Calculated properties

RbIrSe2 (space group R-3m) by GGA-PBEsol -> stiffness matrix element C13 37.25 GPa, stiffness matrix element C33 70.91 GPa, stiffness matrix element C44 31.41 GPa, Voigt-Reuss-Hill Poisson ratio ν_VRH 0.265, polycrystalline longitudinal sound velocity 3.756 km/s, transverse sound velocity vt of the polycrystalline aggregate 2.123 km/s
Mg2CdZnO4 (space group R3m) by GGA-PBEsol -> stiffness matrix element C13 97.92 GPa, stiffness matrix element C33 301.0 GPa, stiffness matrix element C44 68.33 GPa, Voigt-Reuss-Hill Poisson ratio ν_VRH 0.291, polycrystalline longitudinal sound velocity 6.702 km/s, transverse sound velocity vt of the polycrystalline aggregate 3.640 km/s
Ti2GaSn (space group I-4m2) by HSE -> stiffness matrix element C13 50.77 GPa, stiffness matrix element C33 250.0 GPa, stiffness matrix element C44 62.82 GPa, Voigt-Reuss-Hill Poisson ratio ν_VRH 0.251, polycrystalline longitudinal sound velocity 5.717 km/s, transverse sound velocity vt of the polycrystalline aggregate 3.297 km/s
MgCd3S2Se2 (space group R3m) by PBEsol+D3(BJ) -> stiffness matrix element C13 45.24 GPa, stiffness matrix element C33 89.20 GPa, stiffness matrix element C44 12.35 GPa, Voigt-Reuss-Hill Poisson ratio ν_VRH 0.387, polycrystalline longitudinal sound velocity 4.088 km/s, transverse sound velocity vt of the polycrystalline aggregate 1.755 km/s
HfMnAu4 (space group P4/mmm) by GGA-PBEsol -> stiffness matrix element C13 130.4 GPa, stiffness matrix element C33 256.6 GPa, stiffness matrix element C44 61.37 GPa, highest spin magnetic moment among all atomic sites 3.995 μB, Voigt-Reuss-Hill Poisson ratio ν_VRH 0.367
RbNaZn2P2 (space group P-3m1) by GGA-PBEsol -> stiffness matrix element C13 13.57 GPa, stiffness matrix element C33 46.12 GPa, stiffness matrix element C44 18.42 GPa, Voigt-Reuss-Hill Poisson ratio ν_VRH 0.220, polycrystalline longitudinal sound velocity 4.682 km/s, transverse sound velocity vt of the polycrystalline aggregate 2.806 km/s
Pb2SBr2 (space group R-3m) by rVV10 -> stiffness matrix element C13 18.11 GPa, stiffness matrix element C33 31.88 GPa, stiffness matrix element C44 12.71 GPa, Voigt-Reuss-Hill Poisson ratio ν_VRH 0.295
MgBeZn2O4 (space group P3m1) by GGA-PBEsol -> stiffness matrix element C13 108.3 GPa, stiffness matrix element C33 278.4 GPa, stiffness matrix element C44 40.90 GPa, Voigt-Reuss-Hill Poisson ratio ν_VRH 0.432